Simulation summary

Task: estimate the PBEsol result for Zn3Te2Se (space group #71).
Answer: elastic Debye temperature 253.0 K

Q: What does r2SCAN shifted to the HSE06 gap give for Ca3BN3 (space group P63/m)?
A: The calculated onset above band gap is 0.26 eV, the onset of direct absorption at 10 per μm is 3.07 eV, the direct absorption at 589 nm is 0.00 per μm and the efficiency of an ideal solar cell 0.5 μm thick by direct absorption is 10.1 %.

Task: estimate the r2SCAN result for HfFe6Ge6 (space group P6/mmm).
Answer: elastic constant (C11) 275 GPa, elastic constant (C12) 80.4 GPa, elastic constant (C13) 69.1 GPa, elastic constant (C33) 317 GPa and elastic constant (C44) 69.4 GPa

Q: What does r2SCAN+SOC give for CaZr2Pt2 (space group #139)?
A: The volume is 23 Å³/atom.